GdAlCO in R-3m by DFT-r2SCAN -> main component Vzz of the EFG tensor at O 1.98 ×10²¹ V/m², ηQ(O) 0.00, absolute value of the nuclear quadrupole coupling constant of oxygen 1.22 MHz, highest nuclear quadrupole resonance frequency of oxygen 0.367 MHz
rubidium potassium erbium chloride Rb2KErCl6 in P21/c by r²SCAN+rVV10 (remark: 4f levels left out) -> distance to the convex hull 7 meV per atom, density ρ 3.12 g/cm3
amorphous Ge18Se48Te34 by r²SCAN+rVV10 (remark: a learned potential made the glass) -> vibrational specific heat (harmonic, T = 100 K) 0.195 kJ/(kg K), vibrational specific heat (harmonic, T = 150 K) 0.226 kJ/(kg K), vibrational specific heat (harmonic, T = 200 K) 0.240 kJ/(kg K), vibrational specific heat (harmonic, T = 250 K) 0.248 kJ/(kg K), vibrational specific heat (harmonic, T = 300 K) 0.253 kJ/(kg K), vibrational specific heat (harmonic, T = 400 K) 0.258 kJ/(kg K)
NbPt9Sn2 in P4/mmm by DFT-r2SCAN -> C11 319 GPa, C12 192 GPa, C13 184 GPa, C33 308 GPa, C44 60.3 GPa, C66 93.4 GPa